Computed values

crystal & symmetry & theory & remark & result \\
\hline
Pb & Im-3m & r2SCAN & - & unit cell volume (2 atoms) 61.47 Å³ \\
SrZrO3 & P63/mmc & PBEsol & - & unit cell volume (Z = 6) 438.6 Å³; volume per atom 14.62 Å³ \\
Au$_3$PSSe$_3$ & Cm & PET-OMAD-S (machine-learned potential) & - & unit cell volume (16 atoms) 360.0 Å³ \\
AlVC$_2$ & P6$_3$mc & LDA & - & unit cell volume 89.98 Å³; number of atoms in the cell 8; volume per atom 11.25 Å³ \\
GeSeS & C2/c & r²SCAN+D4 & - & unit cell volume 629.0 Å³; number of formula units Z 8 \\
Ce$_2$Ru$_3$Pt$_3$B$_4$ & P6/mmm & PBEsol & - & unit cell volume (Z = 1) 161.3 Å³ \\
Ti$_7$Pt$_8$InSi$_8$ & F-43m & r2SCAN & - & unit cell volume (96 atoms) 1644 Å³ \\
CdAl$_4$P$_4$Se & R3m & PBEsol & - & unit cell volume (hexagonal axes, 30 atoms) 650.6 Å³ \\
CsCl-type ScRu & - & PBEsol & - & unit cell volume 31.83 Å³; number of formula units Z 1 \\
Ge & R-3m & PBEsol & - & unit cell volume (hexagonal axes, 3 atoms) 56.96 Å³ \\
ReAgF6 & R-3 & MACE-MPA-0 (machine-learned potential) & - & unit cell volume (hexagonal axes) 418.2 Å³; number of formula units Z 3 \\
Cd$_3$SiO$_5$ & P-43m & r2SCAN & - & unit cell volume 116.4 Å³; number of formula units Z 1 \\
ScW$_5$ & Cmmm & PBEsol & - & unit cell volume (12 atoms) 193.1 Å³ \\
CsPbBrF2 & P4mm & r2SCAN & - & unit cell volume 148.8 Å³; number of atoms in the cell 5; volume per atom 29.76 Å³ \\
Bi2NbO5 & P2/m & r²SCAN+rVV10 & - & unit cell volume (Z = 2) 253.8 Å³ \\
MgZnS$_2$ & I-42d & HSE06 & - & unit cell volume 341.8 Å³; number of formula units Z 4 \\
PbBi$_5$ & P-62m & r2SCAN & - & unit cell volume (6 atoms) 187.0 Å³; volume per atom 31.17 Å³ \\
HfTe2 & R-3m & rVV10 & - & unit cell volume (hexagonal axes, Z = 3) 290.2 Å³ \\
V$_2$Cr$_3$Si$_3$ & Ibam & r2SCAN & - & unit cell volume (32 atoms) 406.7 Å³; volume per atom 12.71 Å³ \\
Rb$_3$GeS$_3$ & C2/m & r²SCAN+rVV10 & - & unit cell volume (Z = 4) 856.8 Å³; volume per atom 30.60 Å³ \\
olivine Mg$_2$GeO$_4$ & - & r2SCAN & - & unit cell volume (28 atoms) 304.6 Å³ \\
CuO & Pnma & r²SCAN+U & - & unit cell volume 80.88 Å³; number of formula units Z 4 \\
Al$_2$B$_4$N$_3$Sb$_3$ & Amm2 & rev-vdW-DF2 & doubtful: it relaxed to a cell whose proportions differ from the given one's by over 8% & unit cell volume 385.2 Å³; number of atoms in the cell 24; volume per atom 16.05 Å³ \\
VCo & Pm-3m & PET-OMat-S (machine-learned potential) & - & unit cell volume (2 atoms) 24.35 Å³ \\